With r2SCAN, we obtain for Ca3Ni2Cu2Sb4 [P-3m1] an electrons per atom (filled shells, Ni 3d) of 8.9, a band centre from the Fermi level (filled shells, Ni 3d) of -1.73 eV, an electrons per atom (filled shells, Cu 3d) of 9.8, a band centre from the Fermi level (filled shells, Cu 3d) of -3.17 eV, an electrons per atom (filled shells, Sb 5s) of 1.7 and a band centre from the Fermi level (filled shells, Sb 5s) of -9.79 eV.
With r2SCAN+U, we obtain for Ca2LaCu2GaO7 [Ima2] an electrons per atom (filled shells, La 5d) of 1.2, a band centre from the valence band top (filled shells, La 5d) of -3.08 eV, an electrons per atom (filled shells, La 4f) of 0.3, a band centre from the valence band top (filled shells, La 4f) of -1.85 eV, an electrons per atom (filled shells, Cu 3d) of 9.2 and a band centre from the valence band top (filled shells, Cu 3d) of -3.65 eV.
With r2SCAN+rVV10, we obtain for Ag3TeS3I [R3m] an electrons per atom (filled shells, Ag 4d) of 9.8, a band centre from the valence band top (filled shells, Ag 4d) of -3.21 eV, an electrons per atom (filled shells, Te 5s) of 1.8, a band centre from the valence band top (filled shells, Te 5s) of -12.10 eV, an electrons per atom (filled shells, Te 5p) of 3.2 and an electrons per atom (filled shells, S 3p) of 4.7.
Calculations on Ba5PtAs2O [Cmc21] with r2SCAN+rVV10 yield an electrons per atom (filled shells, As 4p) of 4.8, a band centre from the valence band top (filled shells, As 4p) of -0.87 eV, an electrons per atom (filled shells, O 2p) of 5.2 and a band centre from the valence band top (filled shells, O 2p) of -2.81 eV.
Calculations on ZrPd6Sb [P4/mmm] with r2SCAN yield an electrons per atom (filled shells, Sb 5p) of 3.2 and a band centre from the Fermi level (filled shells, Sb 5p) of -4.69 eV.
Calculations on Sr2Pt4Al3Si [P-4m2] with r2SCAN yield an electrons per atom (filled shells, Pt 5d) of 9.1, a band centre from the Fermi level (filled shells, Pt 5d) of -3.83 eV, an electrons per atom (filled shells, Al 3p) of 2.2, a band centre from the Fermi level (filled shells, Al 3p) of -3.40 eV, an electrons per atom (filled shells, Si 3p) of 3.0 and a band centre from the Fermi level (filled shells, Si 3p) of -3.49 eV.
Calculations on Au3Sn4As [Cmmm] with r2SCAN yield an electrons per atom (filled shells, Au 5d) of 9.6, a band centre from the Fermi level (filled shells, Au 5d) of -4.85 eV, an electrons per atom (filled shells, Sn 5s) of 1.7, a band centre from the Fermi level (filled shells, Sn 5s) of -6.87 eV, an electrons per atom (filled shells, Sn 5p) of 2.4 and a band centre from the Fermi level (filled shells, Sn 5p) of -3.45 eV.
Calculations on V2CrCo3 [Cmmm] with r2SCAN yield an electrons per atom (filled shells, V 3d) of 4.0, a band centre from the Fermi level (filled shells, V 3d) of -2.35 eV, an electrons per atom (filled shells, Cr 3d) of 5.2, a band centre from the Fermi level (filled shells, Cr 3d) of -2.03 eV, an electrons per atom (filled shells, Co 3d) of 7.7 and a band centre from the Fermi level (filled shells, Co 3d) of -2.79 eV.
With r2SCAN, we obtain for ZrPd6Au [P4/mmm] an electrons per atom (filled shells, Zr 4d) of 2.7, a band centre from the Fermi level (filled shells, Zr 4d) of -3.01 eV, an electrons per atom (filled shells, Pd 4d) of 9.3, a band centre from the Fermi level (filled shells, Pd 4d) of -2.60 eV, an electrons per atom (filled shells, Au 5d) of 9.7 and a band centre from the Fermi level (filled shells, Au 5d) of -4.11 eV.
With r2SCAN, we obtain for Ba2ScPd4Sn3 [P-4m2] an electrons per atom (filled shells, Sn 5s) of 1.5, a band centre from the Fermi level (filled shells, Sn 5s) of -7.44 eV, an electrons per atom (filled shells, Sn 5p) of 3.1 and a band centre from the Fermi level (filled shells, Sn 5p) of -2.45 eV.
With r2SCAN, we obtain for Mg5NiAg4 [P4/mmm] an electrons per atom (filled shells, Ni 3d) of 9.1, a band centre from the Fermi level (filled shells, Ni 3d) of -1.43 eV, an electrons per atom (filled shells, Ag 4d) of 9.9 and a band centre from the Fermi level (filled shells, Ag 4d) of -5.40 eV.
Calculations on C12H14N2O6P2Zn [P-1] with r2SCAN+rVV10 yield an electrons per atom (filled shells, N 2p) of 3.6, a band centre from the valence band top (filled shells, N 2p) of -4.18 eV, an electrons per atom (filled shells, H 1s) of 0.7, a band centre from the valence band top (filled shells, H 1s) of -5.62 eV, an electrons per atom (filled shells, Zn 3d) of 9.9 and a band centre from the valence band top (filled shells, Zn 3d) of -3.76 eV.
With r2SCAN, we obtain for YGe2NbO8 [I-4m2] an electrons per atom (filled shells, Nb 4d) of 2.4, a band centre from the valence band top (filled shells, Nb 4d) of -3.59 eV, an electrons per atom (filled shells, O 2p) of 4.9 and a band centre from the valence band top (filled shells, O 2p) of -2.14 eV.
Calculations on CaSi2B2O8 [P-1] with r2SCAN yield an electrons per atom (filled shells, Si 3p) of 0.9, a band centre from the valence band top (filled shells, Si 3p) of -5.79 eV, an electrons per atom (filled shells, B 2p) of 1.1, a band centre from the valence band top (filled shells, B 2p) of -5.75 eV, an electrons per atom (filled shells, O 2p) of 5.0 and a band centre from the valence band top (filled shells, O 2p) of -3.44 eV.
With r2SCAN, we obtain for Mg3InSn2 [C2/c] an electrons per atom (filled shells, Sn 5p) of 3.4 and a band centre from the Fermi level (filled shells, Sn 5p) of -2.69 eV.
Calculations on Ti5Ir4Ga [P4/mmm] with r2SCAN yield an electrons per atom (filled shells, Ti 3d) of 2.9, a band centre from the Fermi level (filled shells, Ti 3d) of -2.78 eV, an electrons per atom (filled shells, Ir 5d) of 8.0, a band centre from the Fermi level (filled shells, Ir 5d) of -3.76 eV, an electrons per atom (filled shells, Ga 4s) of 1.2 and a band centre from the Fermi level (filled shells, Ga 4s) of -7.55 eV.
With r2SCAN, we obtain for Ti2TaNi2Al5 [P4/mbm] an electrons per atom (filled shells, Al 3p) of 2.4 and a band centre from the Fermi level (filled shells, Al 3p) of -3.93 eV.
With r2SCAN, we obtain for ThCr2Si2 [I4/mmm] an electrons per atom (filled shells, Th 6d) of 2.9, a band centre from the Fermi level (filled shells, Th 6d) of -3.02 eV, an electrons per atom (filled shells, Th 5f) of 0.5, a band centre from the Fermi level (filled shells, Th 5f) of -2.00 eV, an electrons per atom (filled shells, Cr 3d) of 5.0 and a band centre from the Fermi level (filled shells, Cr 3d) of -2.35 eV.
With r2SCAN+U+rVV10, we obtain for vivianite (Fe3(PO4)2·8H2O) an electrons per atom (filled shells, O 2p) of 5.1 and a band centre from the valence band top (filled shells, O 2p) of -5.41 eV.
With r2SCAN, we obtain for Li3TaO4 [Pmn21] an electrons per atom (filled shells, Ta 5d) of 2.5, a band centre from the valence band top (filled shells, Ta 5d) of -2.45 eV, an electrons per atom (filled shells, O 2p) of 5.1 and a band centre from the valence band top (filled shells, O 2p) of -1.30 eV.
With r2SCAN, we obtain for Hf3NiIr2Ga2Al [Amm2] an electrons per atom (filled shells, Ga 4s) of 1.1, a band centre from the Fermi level (filled shells, Ga 4s) of -7.02 eV, an electrons per atom (filled shells, Ga 4p) of 2.4, a band centre from the Fermi level (filled shells, Ga 4p) of -3.23 eV, an electrons per atom (filled shells, Al 3p) of 2.3 and a band centre from the Fermi level (filled shells, Al 3p) of -3.25 eV.
With r2SCAN, we obtain for BaInGe [P3m1] an electrons per atom (filled shells, Ge 4s) of 1.4, a band centre from the Fermi level (filled shells, Ge 4s) of -8.47 eV, an electrons per atom (filled shells, Ge 4p) of 3.3 and a band centre from the Fermi level (filled shells, Ge 4p) of -2.41 eV.
Calculations on C20H20Br4O8 [P-1] with r2SCAN+rVV10 yield an electrons per atom (filled shells, C 2p) of 2.6, a band centre from the valence band top (filled shells, C 2p) of -5.36 eV, an electrons per atom (filled shells, H 1s) of 0.7, a band centre from the valence band top (filled shells, H 1s) of -5.67 eV, an electrons per atom (filled shells, O 2p) of 4.4 and a band centre from the valence band top (filled shells, O 2p) of -4.14 eV.
With r2SCAN, we obtain for Cu3Al [Pm-3n] an electrons per atom (filled shells, Cu 3d) of 9.7, a band centre from the Fermi level (filled shells, Cu 3d) of -3.25 eV, an electrons per atom (filled shells, Al 3p) of 2.7 and a band centre from the Fermi level (filled shells, Al 3p) of -3.79 eV.